formula	symmetry	method	result
Ti3Ru3Ir2PtSn3	Imm2	MACE-MPA-0 (machine-learned potential)	unit cell volume 378.3 Å³; number of atoms in the cell 24
trigonal CMoSiW	P3m1	PBEsol	unit cell volume 49.48 Å³; number of formula units Z 1; volume per atom 12.37 Å³